Calculated properties

Zn15SnP8N24 (space group P1) was studied in r²SCANh, where its net moment equals 0.00 μB/formula unit. Within LDA, PdNiCu$_2$ (space group R-3m, rhombohedral) is found to have a net moment of 0.00 μB/formula unit.